Computed values

formula & space group & functional & result \\
\hline
SiGe & P3m1 & GFN1-xTB (tight binding) & volume of the unit cell (8 atoms) 184.9 Å³ \\
HfNbNi$_{2}$ & P4/mmm, #123 & PBE & volume of the unit cell 61.12 Å³; number of formula units Z 1; volume per atom 15.28 Å³ \\
CaLa$_{2}$Zn & P4/mmm, #123 & OFR2 & volume of the unit cell 129.9 Å³; number of atoms in the cell 4 \\
NiO$_{2}$Se & P1, #1 & r2SCAN+U & volume of the unit cell 118.0 Å³; number of formula units Z 2 \\
Au2Cu2SnIn & I4mm & HSE06 & volume of the unit cell 217.3 Å³; number of formula units Z 2 \\
strontium yttrium oxide & Pnma, #62 & r2SCAN & volume of the unit cell 409.4 Å³; number of atoms in the cell 28 \\
In3AsSe6 & P-1 & HSE06+D3 & volume of the unit cell 489.6 Å³; number of atoms in the cell 20 \\
Al$_{4}$Co & I4/mmm, #139 & MS1 & volume of the unit cell (10 atoms) 144.0 Å³ \\
SrNb3C6 & R3m & PET-MAD-S 1.6 (machine-learned potential) & volume of the unit cell (hexagonal axes, 30 atoms) 378.6 Å³ \\
YInGe2O7 & C2 & MS1 & volume of the unit cell (22 atoms) 297.7 Å³ \\
hafnium tetrachloride & P2/c, #13 & PBE+D3(BJ) & volume of the unit cell (Z = 2) 272.8 Å³ \\
AlCHf$_{2}$ MAX phase & P6$_{3}$/mmc, #194 & optB86b-vdW & volume of the unit cell (8 atoms) 132.0 Å³ \\
CdNiPdSc & F-43m, #216 & PBEsol & volume of the unit cell 253.4 Å³; number of formula units Z 4 \\
Br$_{2}$SSc$_{2}$ & P3m1, #156 & rev-vdW-DF2 & volume of the unit cell 117.6 Å³; number of formula units Z 1 \\
Al$_{4}$As$_{5}$In$_{2}$Sb & P3m1, #156 & PET-OMAD-S (machine-learned potential) & volume of the unit cell 307.3 Å³; number of formula units Z 1 \\
Co$_{5}$Ga$_{4}$Mn & R-3m, #166 & r2SCAN & volume of the unit cell (hexagonal axes, 30 atoms) 350.4 Å³ \\
Hf$_{3}$O$_{8}$Si & Immm, #71 & SevenNet-0 (machine-learned potential) & volume of the unit cell (24 atoms) 276.2 Å³ \\
Ir$_{3}$Ta & I4/mmm, #139 & r2SCAN+D3(BJ) & volume of the unit cell 235.2 Å³; number of atoms in the cell 16; volume per atom 14.70 Å³ \\
cubic lithium bismuthide & Fm-3m, #225 & r2SCAN & volume of the unit cell 301.4 Å³; number of atoms in the cell 16 \\
C$_{9}$H$_{8}$N$_{2}$O & P-1, #2 & r2SCAN+rVV10 & volume of the unit cell 361.2 Å³; number of atoms in the cell 40; volume per atom 9.030 Å³ \\
Lu2IrCoC2 & Pmmm & PBEsol & volume of the unit cell (Z = 1) 86.82 Å³ \\
Cd2TaN3 & C2/m & PBEsol & volume of the unit cell 297.5 Å³; number of formula units Z 4 \\
simple cubic Ge & Pm-3m & PBE & volume of the unit cell 19.93 Å³; number of atoms in the cell 1 \\
AsB$_{3}$N$_{2}$ & I-4m2, #119 & PET-MAD-S 1.6 (machine-learned potential) & volume of the unit cell (Z = 2) 96.41 Å³ \\